Computed values

At the r2SCAN level, Y₃Cu₃Sb₄ (space group I4̄3d) (600 K) shows a lattice thermal conductivity of 1.3 W m-1 K-1, a lattice thermal conductivity without isotope scattering of 1.3 W m-1 K-1, a lattice contribution to the thermal conductivity with 100 nm grains of 1.1 W m-1 K-1, a thermal diffusivity of the lattice of 0.69 mm²/s, a constant-volume heat capacity of 1.87 MJ/(m³ K) and a heat-capacity-weighted mean anharmonic linewidth relative to frequency (%) of 2.4.
At the r2SCAN+U level, Np(OH)₂Cl (space group P2₁/m) shows a Np-projected spin moment magnitude from a calculation with spin-orbit coupling of 3.38 Bohr magnetons.